Q: What does r²SCAN give for InGa7O12 [P-1]?
A: The electron band mass is 0.26 m_0.

Task: estimate the HSE result for C₁₂H₁₃Br₂N₃Pd [P1̄].
Answer: computed E_g (direct) 3.75 eV and computed band gap in the presence of spin-orbit coupling 3.70 eV

Task: estimate the HSE result for Mg(In) in amorphous In₄₀O₆₀ (mean across sites) (remark: this method failed its lab check; a learned potential made the glass).
Answer: (1−/0) charge transition level above the VBM 0.95 eV and (1−/0) charge transition level below the CBM 1.17 eV

Task: estimate the r²SCAN+rVV10 result for TaC(100) (Fm3̄m)/Pt₂Si(112) (I4/mmm).
Answer: W_sep 2.03 J/m², shortest interatomic distance across the interface 1.99 Å and contact potential -1.68 eV

Q: What does r²SCAN give for PdF2 [Pa-3] (at 300 K)?
A: The frequency at 50% cumulative lattice thermal conductivity for 100 nm grains is 85 cm⁻¹ and the frequency at 90% cumulative lattice thermal conductivity for 100 nm grains is 166 cm⁻¹.

Q: What does r²SCAN give for Mg₅Pd₂Ag [Pbam]?
A: The volume-normalised absorption cross-section of a small spherical particle in water over 400–700 nm is 24 μm²/μm³ and the volume-normalised absorption cross-section of a small spherical particle in water over 700–1350 nm is 2.9 μm²/μm³.

Task: estimate the r²SCAN result for Ba3Te4O11 [P-1].
Answer: shear modulus μ 17.7 GPa, Young's modulus of elasticity 45.1 GPa, Poisson's ratio σ 0.27, calculated density 5.42 g/cm^3, modulus of hydrostatic compression 32.3 GPa and A^U 0.79

Q: What does rSCAN give for CaRh3Ge2 [P6/mmm] (-1% uniaxial strain along [0001]) (remark: doubtful: the k-mesh, or the interpolation on it, may be too coarse)?
A: The DOS near E_F (about ±0.2 eV) is 0.295 states/eV per atom.

Q: What does r²SCAN give for Mg₂PtGe [P6₃/mmc]?
A: The density of states at the Fermi level is 0.18 per eV per atom.

Task: estimate the HSE result for KZrO₃ [C2/m].
Answer: formation energy per atom -2.58 eV per atom

Task: estimate the r²SCAN+rVV10 result for C₂₀H₁₆N₄O₁₆Yb₂ [P1̄].
Answer: shear modulus μ 16.0 GPa, Young's modulus of elasticity 41.2 GPa, Poisson's ratio σ 0.29, calculated density 2.72 g/cm^3, modulus of hydrostatic compression 29.6 GPa and A^U 1.3

Q: What does r²SCAN shifted to the HSE06 gap give for K₂OsCdH₆ [P3̄m1]?
A: The direct absorption edge (α = 1 μm⁻¹) is 3.73 eV, the computed absorption onset relative to the band gap is 0.54 eV, the direct absorption edge (α = 10 μm⁻¹) is 5.20 eV, the optical absorption coefficient for vertical transitions at a wavelength of 589 nm is 0.00 per μm and the theoretical maximum power conversion efficiency of a 0.5 μm thick solar cell from direct absorption is 0.4 %.

Q: What does r²SCAN+U+rVV10 give for CuGeSiO5 [P21/c]?
A: The largest local moment is 0.74 μ_B, the J_s is 0.00 T and the magnetic energy difference ΔE = E_other − E_FM (lowest-energy other order) is -12 meV per magnetic atom.

Task: estimate the r²SCAN result for U₂Ni₂₁B₆ [Fm3̄m].
Answer: density of states at the Fermi level 0.77 per eV per atom

Task: estimate the r²SCAN result for the (110) surface of LaMg7Al5 [Imm2].
Answer: surface energy γ 0.85 J/m²

Task: estimate the HSE06 with spin–orbit coupling result for lapieite (CuNiSbS₃).
Answer: intrinsic charge-carrier density (n_i, 900 K) 8.1e+16 per cm³

Task: estimate the r²SCAN result for Ba₄ZnTiTa₂O₁₂ [I4₁/amd] (remark: has imaginary modes; without LO-TO splitting).
Answer: highest phonon wavenumber at q = 0 (without LO–TO splitting) 805 cm⁻¹

Q: What does r²SCAN give for MgHfZn₄(101̄2) surface [P6/mmm] (Zn-terminated, with Zn and MgHf beneath)?
A: The surface energy γ is 1.39 J/m².

Q: What does r²SCAN give for CuInZrSe₃ [Cmcm]?
A: The per-atom electron population of the occupied Se(4p) states is 4.6 and the barycentre of the filled part of the Se 4p band referenced to the valence band edge E_v is -3.39 eV.

Q: What does r²SCAN give for ZnGaAlSe₄ [I4̄]?
A: The vibrational free energy at 50 K is 32 meV/atom, the vibrational free energy at 100 K is 28 meV/atom, the vibrational free energy at 200 K is 9 meV/atom, the vibrational free energy at 298 K is -21 meV/atom, the vibrational free energy at 600 K is -156 meV/atom and the vibrational free energy at 1000 K is -394 meV/atom.

Q: What does HSE give for Mg₂CuInSe₄ [P1] (ordered P1 structure with 50% unlike-atom pairs) (remark: doubtful: it includes the strain energy of another functional's geometry)?
A: The relative energy taking the Cm atomic ordering with 46% unlike-species pairs as zero is 9.001 meV/atom.

Task: estimate the r²SCAN+rVV10 result for Ag2CrTe4 [Imma].
Answer: bulk modulus K 56 GPa

Task: estimate the r²SCAN result for Sc₄O₄S₃ [Amm2].
Answer: stiffness matrix element C11 242 GPa, stiffness matrix element C12 73.5 GPa, stiffness matrix element C13 52.1 GPa, stiffness matrix element C22 251 GPa, stiffness matrix element C23 63.9 GPa and stiffness matrix element C33 197 GPa

Task: estimate the r²SCAN+rVV10 result for Zn₂SnO₄(100) (Imma) [spinel (110)]/ErNiSb(110) (F4̄3m).
Answer: W_sep 2.14 J/m² and shortest interatomic distance across the interface 2.06 Å

Task: estimate the HSE result for Na₂AgPdO₄ [P2/m].
Answer: computed E_g (direct) 1.94 eV

Q: What does HSE06 with spin–orbit coupling give for Mg₅Pd₁₀Si₁₆ [F4̄3m]?
A: The intrinsic conductivity normalised by the relaxation time τ at 300 K is 40 ×10¹⁸ per Ω m s, the intrinsic conductivity normalised by the relaxation time τ at 600 K is 46 ×10¹⁸ per Ω m s and the intrinsic conductivity normalised by the relaxation time τ at 900 K is 51 ×10¹⁸ per Ω m s.

Task: estimate the r²SCAN result for La2FeIr3As4 [P-4m2].
Answer: Drude plasma energy ħΩ_p 2.39 eV, r.m.s. Fermi speed 3.09 ×10⁵ m/s, interconnect figure of merit ρλ 29.0 ×10⁻¹⁶ Ω m², minimum plasma frequency 1.90 eV, maximum Drude plasma frequency 2.61 eV and ρλ product along the best axis 25.9 ×10⁻¹⁶ Ω m²

Task: estimate the r²SCAN result for the (212) surface of V2MoSi [P42/mmc].
Answer: vacuum work function 4.01 eV

Task: estimate the r²SCAN result for Sc₄PdPt₂Ag [R3̄m].
Answer: shear modulus μ 40.2 GPa, Young's modulus of elasticity 109 GPa, Poisson's ratio σ 0.36, calculated density 8.96 g/cm^3, modulus of hydrostatic compression 128 GPa and A^U 0.22

Task: estimate the GGA-PBEsol result for RbMoTeO₆ [P312] (uniaxially strained by +0.5% along [0001]).
Answer: DOS near E_F (about ±0.2 eV) 0.194 states/eV per atom, elastic strain energy 0.043 meV/atom and uniaxial stress (+ tensile, − compressive) 0.147 GPa

Task: estimate the r²SCAN+rVV10 result for amorphous Ge₁₄Sb₅₃Se₃₃ (remark: a learned potential made the glass).
Answer: mass density (ρ) 5.54 g/cm^3

Q: What does r²SCAN give for BaCaAg₃ [Cmcm]?
A: The real relative permittivity (n² − k²) at 633 nm is -9.0 and the ε″(633 nm) is 9.3.